Computed values

CrSiSe₃ (space group R3̄, #148) | r2SCAN+rVV10 | rms displacement along one axis at 298 K (Cr): 0.092 Å | rms displacement along one axis at 298 K (Si): 0.095 Å | rms displacement along one axis at 298 K (Se): 0.095 Å
Cd4Te3S (space group Pmm2), S on Cd's site, site 1a at 0 0 0 | DFT-HSE06 | transition level above valence band (+1/0): 0.20 eV | transition level below conduction band (+1/0): 1.15 eV | transition level above valence band (0/-2): 1.14 eV | transition level below conduction band (0/-2): 0.21 eV
PbZr3O8 (space group I-42m), electrons | r2SCAN+SOC | Seebeck coefficient at 900 K (doping 1e+18 per cm³): -653 μV/K | Seebeck coefficient at 900 K (doping 1e+19 per cm³): -455 μV/K | Seebeck coefficient at 900 K (doping 1e+20 per cm³): -264 μV/K | Seebeck coefficient at 900 K (doping 1e+21 per cm³): -119 μV/K
La₂CaO₂, thin (101)-oriented layer, film thickness ~12 Å, plane indexed on the ordered lattice | SOGGA | density of states within about 0.2 eV of the Fermi level: 0.974 states/eV per atom
InZnCsP₂ (010) (space group C2/m, #12), d_slab = 6.2 Å | DFT-HSE06 | mean distance to the nearest neighbour: 2.653 Å | distance between the film's outermost nuclei: 5.315 Å | shortest distance between two atoms: 2.283 Å
Sc₂AcNa₃Te₆ (space group C2/m, #12) | r2SCAN+rVV10 | energy above hull: 29 meV/atom | cohesive energy: 4.02 eV/atom | density: 5.12 g/cm³ | formation energy with spin-orbit coupling: -1.453 eV/atom
Pd3Ga2 (space group I4/mmm) | DFT-r2SCAN | unscreened plasma energy of free electrons: 7.15 eV | least unscreened plasma energy over polarisations: 5.64 eV | lowest plasmon: 12.77 eV | plasmonic quality −ε1/ε2 at 633 nm: 1.1 | sunlight absorbed by an opaque piece: 31 % | daylight through a 10 nm film: 49 %
Cu3In3Ta2S8 (space group C2) | DFT-r2SCAN | hole mass (along b): 1.0 m_e | hole mass (normal to the ab plane): 7.3 m_e | hole mass (along a): 18 m_e